DFT results

[PBE] Cu3PS4 [Pmn21]: volume of the unit cell = 284.2 Å³, number of formula units Z = 2
[LDA] monoclinic Sc₂Mn₂Ga₂C [No. 12]: volume of the unit cell = 192.6 Å³, number of formula units Z = 2
[AM05] Li4In2GaSb [R-3m]: volume of the unit cell (hexagonal axes) = 444.7 Å³, number of atoms in the cell = 24, volume per atom = 18.53 Å³
[PBEsol] wurtzite mercury(II) telluride [No. 186] (remark: doubtful): volume of the unit cell = 138.2 Å³, number of atoms in the cell = 4
[optB88-vdW] cubic Cs₂AgScCl₆ [No. 225]: volume of the unit cell (Z = 4) = 1146 Å³, volume per atom = 28.64 Å³
[r2SCAN] triclinic KLiBi₂F₈ [No. 2]: volume of the unit cell = 183.2 Å³, number of formula units Z = 1, volume per atom = 15.27 Å³
[PBE+D3(BJ)] trigonal GeSSe [No. 156]: volume of the unit cell (Z = 3) = 187.3 Å³
[PBE] trigonal Au₃Ag₃In₂Sn [No. 156]: volume of the unit cell (Z = 1) = 209.8 Å³
[PBEsol] monoclinic ZnCd₃Sn₂O₈ [No. 6]: volume of the unit cell = 170.7 Å³, number of formula units Z = 1
[GFN1-xTB (tight binding)] monoclinic Ge₂Si₇C₃ [No. 8]: volume of the unit cell = 394.9 Å³, number of formula units Z = 2, volume per atom = 16.45 Å³
[r2SCAN] Ni3BeAlSi [P3m1]: volume of the unit cell (6 atoms) = 62.82 Å³
[PBEsol] Pt4Si3As [P21]: volume of the unit cell (Z = 2) = 249.8 Å³